{"formula": "CuMn₂(PO₄)₃", "sg": "P1̄, #2", "xc": "r2SCAN+U", "volume [Å³ per atom]": 12}
{"formula": "ZrTi3Mn2", "sg": "P4/mmm", "xc": "r2SCAN with spin–orbit coupling", "magnetic anisotropy constant [MJ/m³]": -0.13, "magnetic anisotropy energy [meV per magnetic atom]": -0.037, "spin magnetisation [T]": 0.06}